Simulation summary

1. AgPt2Sr2 in C2/c: r²SCAN volume-specific absorption cross-section σ_abs/V of a small sphere in H₂O (400–700 nm) 20 μm²/μm³, volume-specific absorption cross-section σ_abs/V of a small sphere in H₂O (700–1350 nm) 8.2 μm²/μm³
2. Sr2Ag7Al3 in P2/m: r²SCAN volume-specific absorption cross-section σ_abs/V of a small sphere in H₂O (400–700 nm) 30 μm²/μm³, volume-specific absorption cross-section σ_abs/V of a small sphere in H₂O (700–1350 nm) 3.9 μm²/μm³
3. GdCo4B in P6/mmm: r²SCAN volume-specific absorption cross-section σ_abs/V of a small sphere in H₂O (400–700 nm) 14 μm²/μm³, volume-specific absorption cross-section σ_abs/V of a small sphere in H₂O (700–1350 nm) 4.6 μm²/μm³
4. TiGeSb in P4/nmm: r²SCAN volume-specific absorption cross-section σ_abs/V of a small sphere in H₂O (400–700 nm) 7.3 μm²/μm³, volume-specific absorption cross-section σ_abs/V of a small sphere in H₂O (700–1350 nm) 4.2 μm²/μm³